DFT results

crystal	space group	method	result
CuAuF4	I4/mcm	r2SCAN	conventional cell volume 295.0 Å³; number of atoms in the cell 24; volume per atom 12.29 Å³
Ti2Ni21B6	Fm-3m	PBE	cell volume 1147 Å³; number of formula units Z 4
Co2FeSn	P4/mmm	PET-OMat-S (machine-learned potential)	cell volume V 53.92 Å³; number of atoms in the cell 4
Sc2STe2	Cm	rev-vdW-DF2	cell volume (20 atoms) 522.7 Å³; volume per atom 26.13 Å³
Fe5Sc4Gd	P4/m	r2SCAN	conventional cell volume (10 atoms) 179.1 Å³
Co3Zr2Mg	P4/mmm	r2SCAN	cell volume V (6 atoms) 95.40 Å³; volume per atom 15.90 Å³
MgHgZn2Se4	Cm	PBEsol	unit cell volume (16 atoms) 396.7 Å³
In2MnZnF6	Fm-3m	PBEsol	unit cell volume (40 atoms) 575.2 Å³
PbSn2Ir3	R32	N12	cell volume (hexagonal axes, Z = 6) 709.3 Å³
rhombohedral erbium oxide fluoride	-	PET-OMat-S+D3(BJ) (machine-learned potential)	unit cell volume (hexagonal axes) 229.2 Å³; number of atoms in the cell 18; volume per atom 12.74 Å³
Zr2SrBaO6	Fm-3m	r2SCAN	unit cell volume 584.0 Å³; number of formula units Z 4
Nb2SnC MAX phase	P63/mmc	SCAN	volume of the conventional unit cell 126.2 Å³; number of formula units Z 2